Simulation summary

* monoclinic NiSrBa [C2/m, no. 12]: r2SCAN+rVV10 density 3.94 g/cm3
* Ra6HgAs2 [C2/m]: r2SCAN+D4 density 5.57 g/cm3
* tetragonal ZnPdZr₂ [P4/mmm, no. 123]: r2SCAN density 7.979 g/cm3, average nearest-neighbor distance ⟨dNN⟩ 2.881 angstrom, a 3.393 angstrom, c 6.404 angstrom, ⟨d⟩ from the Zn site to its 12 NNs 3.018 angstrom
* Ag2IrO4 [C2/m]: r2SCAN density 8.80 g/cm3, decomposition energy (negative if stable) 2 meV per atom, cohesive energy per atom 3.96 eV atom⁻¹, DOS at EF 0.44 per eV per atom
* trigonal Ga₃Sc₂Y₃O₁₂ [P31m, no. 157]: r2SCAN density 5.16 g/cm3, decomposition energy (negative if stable) 70 meV per atom, cohesive energy per atom 6.34 eV atom⁻¹; vs experiment: Ga3Sc2Y3O12 (garnet, Ia-3d): density = 5.2 g/cm³
* monoclinic Lu₂C₃N₆ [C2/m, no. 12]: r2SCAN density 4.64 g/cm3, decomposition energy (negative if stable) 8 meV per atom, cohesive energy per atom 6.38 eV atom⁻¹
* amorphous Ge73Si11Zn10Ti6 oxide: r2SCAN+rVV10 (remark: a learned potential made the glass) density 3.738 g/cm3, modulus of elasticity in tension 51.679 GPa, average coordination number of the cations 4.121, bond length (mean) 1.769 angstrom, energy of formation ΔEf -1.933 eV atom⁻¹
* amorphous Hf63Si20La17 oxide: r2SCAN+rVV10 (remark: a learned potential made the glass) density 7.573 g/cm3, modulus of elasticity in tension 125.063 GPa, average coordination number of the cations 6.119, bond length (mean) 2.134 angstrom, energy of formation ΔEf -3.596 eV atom⁻¹
* non-crystalline SiSrON (27.1 at.% Si, 14.6 at.% Sr, 37.3 at.% O and 21 at.% N): r2SCAN+rVV10 (remark: a learned potential made the glass) density 3.469 g/cm3, modulus of elasticity in tension 90.786 GPa, average coordination number of the cations 5.000, bond length (mean) 2.142 angstrom, energy of formation ΔEf -2.419 eV atom⁻¹
* a-Fe-Nb-B (18 at.% Nb and 13 at.% B, balance Fe): r2SCAN (remark: a learned potential made the glass) density 7.750 g/cm3, mean coordination number (MCN) 12.29, bond length (mean) 2.586 angstrom, energy of formation ΔEf 0.066 eV atom⁻¹
* orthorhombic La₂SeSF₂ [Imm2, no. 44]: r2SCAN density 5.713 g/cm3, average nearest-neighbor distance ⟨dNN⟩ 2.654 angstrom, average bond length from S to its 12 closest atoms 3.164 angstrom, average bond length from Se to its 12 closest atoms 3.174 angstrom
* rhombohedral ZnNi₂Mn [R3̄m, no. 166]: r2SCAN (remark: not the ground state) density 8.271 g/cm3, average nearest-neighbor distance ⟨dNN⟩ 2.488 angstrom, a 4.061 angstrom, c 10.02 angstrom, ⟨d⟩ from the Ni site to its 8 NNs 2.493 angstrom
* triclinic GaIn₅P₄As₂ [P1, no. 1]: HSE06 density 4.957 g/cm3, average nearest-neighbor distance ⟨dNN⟩ 2.503 angstrom, a 5.895 angstrom, unit-cell parameter b 5.897 angstrom, c 9.318 angstrom, average bond length from Ga to its 4 closest atoms 2.424 angstrom
* AlSi12C12NH [P3m1]: r2SCAN+rVV10 density 3.12 g/cm3, decomposition energy (negative if stable) 17 meV per atom, cohesive energy per atom 6.37 eV atom⁻¹
* Ni4Ir3Al4Si4 [P-43m]: r2SCAN density 8.92 g/cm3, cohesive energy per atom 5.42 eV atom⁻¹, DOS at EF 0.50 per eV per atom
* orthorhombic LaGe [Pnma, no. 62]: r2SCAN density 6.51 g/cm3